Simulation summary

rhombohedral Ni2ScSbO6 [R3] was studied in r2SCAN+U, where its B/G ratio equals 2.08, its longitudinal wave velocity equals 7.35 km/s, its shear wave velocity equals 3.98 km/s, its vm equals 4.44 km/s, its ΘD equals 597 K and its lower limit of lattice thermal conductivity equals 1.7 W m-1 K-1.